First-principles data

Calculations on cubic AgSn (space group Pm-3m) with GGA-PBEsol yield a unit cell volume (Z = 1) of 42.52 Å³ and a volume per atom of 21.26 Å³.

Calculations on rhombohedral KYF2I2 (space group R3m) with optB88-vdW yield a cell volume V (hexagonal axes) of 498.6 Å³, a number of atoms in the cell of 18 and a volume per atom of 27.70 Å³.

With HSEsol, we obtain for CsCu2As (space group Fd-3m) a unit-cell volume (32 atoms) of 1096 Å³.

With PET-MAD-S 1.6 (machine-learned potential), we obtain for rhombohedral WMo3 (space group R-3m) a volume of the unit cell (hexagonal axes) of 190.4 Å³ and a number of formula units Z of 3.

Calculations on cubic Ta3Ru (space group Pm-3n) with DFT-LDA yield a cell volume V of 130.1 Å³ and a number of formula units Z of 2.

Calculations on rhombohedral CuCoF6 (space group R-3) with HSE yield a unit cell volume (hexagonal axes) of 261.6 Å³ and a number of atoms in the cell of 24.

Calculations on orthorhombic WCu (space group Pmma) with HSE yield a cell volume of 55.52 Å³ and a number of formula units Z of 2.

With GGA-PBE, we obtain for Cu3Ni2 (space group P4/mmm) a unit cell volume of 114.7 Å³, a number of formula units Z of 2 and a volume per atom of 11.47 Å³.

With GGA-PBEsol, we obtain for trigonal ordered Si0.5Sn0.5 (space group P3m1) a cell volume (38 atoms) of 1023 Å³ and a volume per atom of 26.93 Å³.

Calculations on hexagonal Ca5Pd (space group P-62m) with optB88-vdW yield a unit-cell volume (Z = 1) of 192.4 Å³.

Calculations on orthorhombic CsBaAu3 (space group Cmcm) with r²SCAN yield a volume of the unit cell of 647.4 Å³ and a number of formula units Z of 4.

Calculations on orthorhombic La3Cd2Sn2 (space group Immm) with MACE-MPA-0 (machine-learned potential) yield a cell volume (Z = 2) of 435.6 Å³ and a volume per atom of 31.11 Å³.

Calculations on monoclinic Ca5Ge2N6 (space group C2/c) with r²SCAN yield a conventional cell volume of 782.1 Å³ and a number of formula units Z of 4.

Calculations on monoclinic CsH2PO4 (space group P21/m) with GGA-PBEsol yield a conventional cell volume of 224.4 Å³ and a number of formula units Z of 2.

Calculations on tetragonal IrO2 (space group P42/mnm) with RPBE yield a cell volume of 66.16 Å³ and a number of formula units Z of 2.

With r²SCAN, we obtain for monoclinic Zr6Al3CN2 (space group C2/m) a unit cell volume of 400.2 Å³ and a number of formula units Z of 2.